{"compound": "MgSnO2", "space_group": "P4mm", "method": "MACE-MPA-0+D3(BJ) (machine-learned potential)", "unit cell volume (4 atoms) [Å³]": 68.53}
{"compound": "Cu₂GeTe₂Se", "space_group": "#44", "method": "r2SCAN+rVV10", "unit cell volume [Å³]": 295.6, "number of atoms in the cell": 12}
{"compound": "Nb2PdS6", "space_group": "C2/m", "method": "r2SCAN+rVV10", "unit cell volume (Z = 2) [Å³]": 361.3}
{"compound": "CuThNSe", "space_group": "R-3m", "method": "r2SCAN+rVV10", "unit cell volume (hexagonal axes) [Å³]": 439.0, "number of atoms in the cell": 24}
{"compound": "Be₃Eu₂Li₂F₁₂", "space_group": "#198", "method": "r²SCAN", "unit cell volume [Å³]": 855.8, "number of formula units Z": 4}
{"compound": "PtPd2Ni3Si3", "space_group": "Amm2", "method": "PET-OMAD-S (machine-learned potential)", "unit cell volume [Å³]": 222.4, "number of atoms in the cell": 18}
{"compound": "Sr3Zr2SnO9", "space_group": "Cmmm", "method": "GGA-PBEsol", "unit cell volume [Å³]": 417.5, "number of atoms in the cell": 30}
{"compound": "rock-salt lead monosulfide", "method": "r2SCAN+rVV10", "unit cell volume (Z = 4) [Å³]": 209.7}
{"compound": "Fe₂TlOF₅", "space_group": "#71", "method": "r2SCAN+U", "unit cell volume [Å³]": 252.9, "number of formula units Z": 2}
{"compound": "CdHg₂", "space_group": "#139", "method": "r²SCAN", "unit cell volume (Z = 2) [Å³]": 143.1}
{"compound": "Ba₂NaTlI₆", "space_group": "#123", "method": "GGA-PBEsol", "unit cell volume (Z = 1) [Å³]": 578.3}
{"compound": "VMnO₄", "space_group": "#63", "method": "r2SCAN+U", "unit cell volume [Å³]": 282.5, "number of atoms in the cell": 24, "volume per atom [Å³]": 11.77}
{"compound": "SnSc₃O₂", "space_group": "#194", "method": "MACE-MPA-0 (machine-learned potential)", "unit cell volume (Z = 2) [Å³]": 185.1}
{"compound": "ordered Ga₀.₅Al₀.₅As", "space_group": "#160", "method": "HSE12s", "unit cell volume (hexagonal axes) [Å³]": 548.9, "number of atoms in the cell": 24, "volume per atom [Å³]": 22.87}
{"compound": "LiInO₂ (lithium indate)", "space_group": "#141", "method": "TPSS", "unit cell volume (16 atoms) [Å³]": 175.9}
{"compound": "GaCu₃", "space_group": "#194", "method": "r²SCAN", "unit cell volume (8 atoms) [Å³]": 97.12}